Simulation summary

Hf2NbCN2 (space group I4mm) by MACE-MPA-0 (machine-learned potential) -> cell volume V (12 atoms) 140.0 Å³
Na6CdI8 (space group Fm-3m) by DFT-PBEsol -> unit cell volume 2072 Å³, number of atoms in the cell 60, volume per atom 34.53 Å³
BaIr4Si4 (space group I4/m) by DFT-PBEsol -> volume of the conventional unit cell 313.2 Å³, number of formula units Z 2
W2TiSi2C5 (space group P3m1) by DFT-PBEsol -> cell volume V 118.1 Å³, number of atoms in the cell 10, volume per atom 11.81 Å³
Ti3Nb2CN4 (space group R3m) by DFT-PBEsol -> volume of the unit cell (hexagonal axes) 297.2 Å³, number of formula units Z 3
beryllium diphosphide (space group I41/a) by hybrid DFT (HSE06) -> unit cell volume 939.6 Å³, number of formula units Z 20
Y3CuSnS7 (space group P63) by DFT (r2SCAN) -> unit-cell volume 513.8 Å³, number of atoms in the cell 24, volume per atom 21.41 Å³
BaNiO2 (space group Cmcm) by DFT (r2SCAN) -> volume of the conventional unit cell 250.9 Å³, number of formula units Z 4